DFT results

wurtzite-derived beryllium silicon nitride by full matrix elements in PBEsol, on HSE06's bands => mobility of holes computed using the full matrix elements 75 cm² V⁻¹ s⁻¹
tetragonal AgAl$_3$As$_2$Se$_2$ (P$\bar{4}$m2) by full matrix elements in PBEsol, on HSE06's bands => mobility of holes computed using the full matrix elements 59 cm² V⁻¹ s⁻¹